Simulation summary

orthorhombic Bi3Ba5O11 (No. 38); r²SCAN; energy above hull 75 meV/atom; cohesive energy 4.64 eV/atom; states at Fermi level 0.03 per eV per atom; unenhanced Sommerfeld coefficient 1.1 mJ/(mol K²); density 7.05 g/cm³; formation energy with spin-orbit coupling -2.029 eV/atom